{"formula": "O6Pa2Sn", "sg": "P-31m", "xc": "r²SCAN+rVV10", "net moment [μB/atom]": 0.00}
{"formula": "Co2MnNiO6", "sg": "R3", "xc": "r²SCAN+U", "net moment [μB/atom]": 0.00}
{"formula": "Rb4BaSrAg2", "sg": "R3m", "xc": "r²SCAN+rVV10", "net moment [μB/atom]": 0.00}
{"formula": "F5HfK", "sg": "C2/c", "xc": "DFT-r2SCAN", "net moment [μB/atom]": 0.00}
{"formula": "NaCl-type scandium bismuthide", "xc": "DFT-r2SCAN", "net moment [μB/atom]": 0.00}
{"formula": "La3PbC", "sg": "Pm-3m", "xc": "DFT-r2SCAN", "net moment [μB/atom]": 0.00}
{"formula": "Ga2KSn2Sr", "sg": "P6_3/mmc", "xc": "DFT-r2SCAN", "net moment [μB/atom]": 0.00}
{"formula": "tantalum tetraiodide", "sg": "Cmc2_1", "xc": "r²SCAN+rVV10", "net moment [μB/atom]": 0.00}
{"formula": "K4P2Zn", "sg": "R-3m", "xc": "r²SCAN+rVV10", "net moment [μB/atom]": 0.00}
{"formula": "H4MnN2", "sg": "C2/c", "xc": "r²SCAN+rVV10", "net moment [μB/atom]": 0.00}
{"formula": "GaAl3", "sg": "Pm-3m", "xc": "DFT-r2SCAN", "net moment [μB/atom]": 0.00}
{"formula": "AgBi2NaRh2", "sg": "P-3m1", "xc": "r²SCAN+rVV10", "net moment [μB/atom]": 0.00}
{"formula": "CN4Si2", "sg": "P4_2/m", "xc": "DFT-r2SCAN", "net moment [μB/atom]": 0.00}
{"formula": "SrFe2Se4", "sg": "I4/m", "xc": "r²SCAN+rVV10", "net moment [μB/atom]": 0.00}
{"formula": "Br3Cl3Li4Na2", "sg": "P3m1", "xc": "DFT-r2SCAN", "net moment [μB/atom]": 0.00}
{"formula": "Ga2La2Y", "sg": "P4/mbm", "xc": "DFT-r2SCAN", "net moment [μB/atom]": 0.00}
{"formula": "L10 IrV", "sg": "P4/mmm", "xc": "DFT-r2SCAN", "net moment [μB/atom]": 0.00}
{"formula": "CaCu5-type Cu5Sr", "xc": "DFT-r2SCAN", "net moment [μB/atom]": 0.00}
{"formula": "Sn2Th", "sg": "Cmcm", "xc": "r²SCAN+rVV10", "net moment [μB/atom]": 0.00}
{"formula": "Ga3KO5", "sg": "R32", "xc": "DFT-r2SCAN", "net moment [μB/atom]": 0.00}
{"formula": "NiS3U", "sg": "Pnma", "xc": "DFT-r2SCAN", "net moment [μB/atom]": 0.40}
{"formula": "As2BiKSn", "sg": "P3m1", "xc": "r²SCAN+rVV10", "net moment [μB/atom]": 0.00}
{"formula": "Mo3P2Si", "sg": "P-6m2", "xc": "DFT-r2SCAN", "net moment [μB/atom]": 0.00}
{"formula": "Al2BaBr6Te", "sg": "P1", "xc": "r²SCAN+rVV10", "net moment [μB/atom]": 0.00}
{"formula": "GaGeSe", "sg": "R-3m", "xc": "optB86b-vdW", "net moment [μB/atom]": 0.00}
{"formula": "InGa2AsTe3", "sg": "Cm", "xc": "DFT-r2SCAN", "net moment [μB/atom]": 0.00}
{"formula": "Br2I2Pt", "sg": "I4/mmm", "xc": "rev-vdW-DF2", "net moment [μB/atom]": 0.00}
{"formula": "Ag2Se", "sg": "Pbcm", "xc": "DFT-r2SCAN", "net moment [μB/atom]": 0.00}
{"formula": "CoNi2O6Rb", "sg": "P-31m", "xc": "r²SCAN+U", "net moment [μB/atom]": 0.00}
{"formula": "BaCa5I6F6", "sg": "Pmm2", "xc": "vdW-DF3-opt2", "net moment [μB/atom]": 0.00}
{"formula": "Ba2PtBi4", "sg": "Amm2", "xc": "DFT-r2SCAN", "net moment [μB/atom]": 0.00}
{"formula": "Ni2Si", "sg": "I4/mmm", "xc": "DFT-r2SCAN", "net moment [μB/atom]": 0.00}